First-principles data

PdSrZn4 (F-43m) by WC => unit-cell volume (Z = 4) 394.0 Å³
C7Hf4Mo4N (P63mc) by DFT-r2SCAN => volume of the unit cell 356.5 Å³, number of atoms in the cell 32
Mg4O8SiSn (P2/m) by rigid-ion Morse (force field) => unit cell volume 143.8 Å³, number of formula units Z 1, volume per atom 10.27 Å³
GeLaO4Y (I4mm) by DFT-PBE => conventional cell volume 216.2 Å³, number of atoms in the cell 14, volume per atom 15.44 Å³